Simulation summary

monoclinic ZrMoTi2Si4 (zirconium molybdenum titanium silicide) [Pm] was studied in DFT-r2SCAN, where its ⟨dNN⟩ (Mo site, 7-fold coordination) equals 2.600 Å.